DFT (PBE) predicts that Li2MnO2 in Immm has a volume of the unit cell (10 atoms) of 100.1 Å³.